When tetragonal MgCdSn2P4 (space group I-4) is calculated with r2SCAN+rVV10, the magnetic moment per atom is 0.0 μB per atom. We ran HSE06+SOC on CrB-type tantalum monoboride and found that its intrinsic Seebeck coefficient at 300 K is -13 μV K⁻¹, its intrinsic Seebeck coefficient at 600 K is -24 μV K⁻¹ and its intrinsic Seebeck coefficient at 900 K is -33 μV K⁻¹. We ran DFT-r2SCAN on cubic Sc3Au3Sb4 (space group I-43d) and found that its theoretical density is 9.01 g/cm3, its ΔE vs. competing phases is 47 meV/atom and its atomisation energy per atom is 3.94 eV per atom. When amorphous Hf-Nb-Ti-O (cation ratio Hf:Nb:Ti = 57:23:20) is calculated with r2SCAN+rVV10 (remark: a learned potential made the glass), the harmonic vibrational heat capacity per unit mass at 100 K is 0.140 J/(g K), the harmonic vibrational heat capacity per unit mass at 150 K is 0.213 J/(g K), the harmonic vibrational heat capacity per unit mass at 200 K is 0.271 J/(g K), the harmonic vibrational heat capacity per unit mass at 250 K is 0.315 J/(g K), the harmonic vibrational heat capacity per unit mass at 300 K is 0.347 J/(g K) and the harmonic vibrational heat capacity per unit mass at 400 K is 0.389 J/(g K). We ran DFT-r2SCAN on monoclinic ScP5 (space group P21/m) (600 K) and found that its single-grain lattice thermal conductivity κ_l (a axis, 100 nm grain) is 2.8 W/m-K, its lattice thermal conductivity along the b axis within a single 100 nm grain is 4.2 W/m-K and its single-grain lattice thermal conductivity κ_l (c axis, 100 nm grain) is 4.1 W/m-K. When monoclinic FrKTe5 (space group Cm) is calculated with r2SCAN+rVV10, the francium electric field gradient (V_zz) is -11.2 ×10²¹ V/m², the η of the EFG at Fr is 0.20, the potassium electric field gradient (V_zz) is -0.67 ×10²¹ V/m², the η of the EFG at K is 0.08, the magnitude of the K quadrupole coupling constant is 0.973 MHz and the highest zero-field quadrupole resonance frequency of the K nuclei is 0.487 MHz. We ran DFT-HSE06 on monoclinic AcCoF6 (space group C2/m) and found that its largest sphere-integrated Co moment magnitude is 3.18 μB and its largest sphere-integrated F moment magnitude is 0.13 μB. When tetragonal SrCu2O2 (space group I41/amd) is calculated with DFT-r2SCAN, the magnetic moment per atom is 0.0 μB per atom. When tetragonal NbCrN (space group P4/nmm) is calculated with DFT-HSE06, the lowest zone-center optical phonon frequency (negative if imaginary) is 146.5 cm-1. We ran DFT-r2SCAN on tetragonal RaReO4 (space group I41/a) and found that its radium electric field gradient (V_zz) is -8.57 ×10²¹ V/m², its η of the EFG at Ra is 0.02, its rhenium electric field gradient (V_zz) is 8.34 ×10²¹ V/m², its η of the EFG at Re is 0.02, its magnitude of the Re quadrupole coupling constant is 391 MHz and its highest zero-field quadrupole resonance frequency of the Re nuclei is 117 MHz. We ran r2SCAN with HSE06 band edges on V_N in γ-tantalum oxide nitride (Wyckoff site 4i, x = 0.05, y = 0, z = 0.86) (remark: further charges may be stable) and found that its (3+/+) defect level above the top of the valence band is 2.41 eV and its (3+/+) defect level below the bottom of the conduction band is 0.96 eV. When rhombohedral boron monoselenide (space group R-3m) (+1.6% (0001) biaxial strain) is calculated with r2SCAN+D3(BJ), the a-axis lattice constant is 3.304 Å, the theoretical density is 4.489 g/cm3, the mean nearest-neighbour distance is 1.896 Å, the shortest B–neighbor distance in the first coordination shell is 1.679 Å and the longest center-to-vertex distance in the B coordination polyhedron is 1.679 Å. We ran r2SCAN+SOC on rhombohedral NiTeSe2 (space group R-3m) and found that its orbital moment of Ni for c-axis magnetisation is 0.042 μB and its m_orb(Ni) for M ∥ a is 0.046 μB. When hexagonal silicon(IV) oxide (space group P6322) (strained +3.38% in shear between [11-20] and [1-100]) is calculated with DFT-PBEsol, the calculated electronic band gap is 5.5 eV. In experiments on unstrained SiO2 (α-quartz, P3121), the band gap is 8.9 eV. When La2GaTe (space group Cmcm) is calculated with DFT-HSE06, the calculated electronic band gap is 0.0 eV. When orthorhombic BaAu2SiSe4 (space group I222) is calculated with DFT-PBEsol, the V/N is 26 A^3/atom. When the (100) tetragonal MgTi2Ir2 surface (space group P4/mbm) (11.1 Å thick) is calculated with DFT-HSE06, the calculated electronic band gap is 0.0 eV. When tetragonal FePtNi2N (space group P4/mmm) is calculated with DFT-PBEsol (remark: not the ground state), the theoretical density is 11.84 g/cm3, the mean nearest-neighbour distance is 2.039 Å, the a-axis lattice constant is 3.779 Å, the c-axis lattice parameter is 3.754 Å and the avg. NN distance at the Fe site (2 neighbors) is 1.877 Å. When amorphous Sn-Al-W-O (cation ratio Sn:Al:W = 66:27:7) is calculated with r2SCAN with HSE06's shift (remark: a learned potential made the glass), the calculated optical band gap (Tauc) is 3.129 eV and the refractive index (633 nm) is 1.974. When 2H graphite (carbon) (+2% strain along the [1-100] axis, no transverse cell relaxation) is calculated with vdW-DF3-opt1, the lowest zone-center optical phonon frequency (negative if imaginary) is 48.15 cm-1. We ran DFT-r2SCAN on tetragonal SrIrGe2Si (space group I4mm) and found that its 11 component of the elastic stiffness tensor in Voigt notation is 162 GPa, its 12 component of the elastic stiffness tensor in Voigt notation is 57.8 GPa, its 13 component of the elastic stiffness tensor in Voigt notation is 66.1 GPa, its 33 component of the elastic stiffness tensor in Voigt notation is 178 GPa, its 44 component of the elastic stiffness tensor in Voigt notation is 50.5 GPa and its 66 component of the elastic stiffness tensor in Voigt notation is 46.4 GPa. We ran DFT-HSE06 on trigonal SrCdCoF6 (space group P-31c) and found that its calculated E_g (direct) is 4.38 eV. When 8H-zinc monosulfide (-2.4% (10-10) biaxial strain) is calculated with Stillinger-Weber (force field), the lowest zone-center optical phonon frequency (negative if imaginary) is 37.01 cm-1. When monoclinic La6As2TeS3 (space group C2/m) is calculated with DFT-HSE06, the calculated electronic band gap is 0.0 eV. We ran r2SCAN with hybrid band edges on amorphous Al0.9Zr0.1O1.33N0.15 on GaN (remark: a learned potential made the glass) and found that its valence band offset (VBO, barrier for holes from GaN into Al0.9Zr0.1O1.33N0.15) is 1.099 eV. When orthorhombic GdIrSi (space group Pnma) is calculated with DFT-r2SCAN, the modulus of rigidity (G) is 67.3 GPa, the Young's modulus is 174 GPa, the Poisson's ratio ν is 0.29, the theoretical density is 11.5 g/cm3, the K is 139 GPa and the A^U is 1.3. When monoclinic silicon(IV) chloride (space group P21/c) is calculated with r2SCAN+rVV10, the conduction-band density-of-states effective mass is 0.73 m0, the effective DOS N_c (T = 300 K) is 1.6e+19 cm⁻³, the splitting between the lowest and second-lowest conduction bands is 0.31 eV, the m_h is 7.7 m0, the m_h* (DOS) is 7.4 m0 and the effective density of states for holes at T = 300 K is 5.1e+20 cm⁻³. When chalcopyrite BeGeP2 is calculated with HSE06+SOC, the intrinsic a-axis conductivity per unit relaxation time (σ_a/τ) at T = 900 K is 0.00051 ×10¹⁸ per Ω m s and the intrinsic c-axis conductivity normalised by the relaxation time τ at 900 K is 0.00038 ×10¹⁸ per Ω m s. We ran r2SCAN+U on triclinic K2Mo(BO3)2 (space group P-1) and found that its electron band mass is 3.70 m0. We ran DFT-r2SCAN on hexagonal SrCd3Ga2 (space group P6/mmm) (with the lattice vectors of SrAg3Ga2) and found that its calculated electronic band gap is 0.0 eV. When defect chalcopyrite cobalt thiogallate is calculated with PBEsol+DMFT, the maximum long-time d-shell magnetic moment in the paramagnetic phase is 2.777 μB and the largest instantaneous d-shell magnetic moment is 2.828 μB. We ran DFT-r2SCAN on monoclinic Cd5ZnO6 (space group C2/m) and found that its modulus of rigidity (G) is 54.6 GPa, its Young's modulus is 146 GPa, its Poisson's ratio ν is 0.34, its theoretical density is 8.02 g/cm3, its K is 152 GPa and its A^U is 0.02.